DFT results

We ran r2SCAN+U on KCr2F6 [No. 24] and found that its cell volume per atom is 17 Å3/atom.
When Ti3BPb [Pm-3m] is calculated with PBEsol, the cell volume per atom is 16 Å3/atom.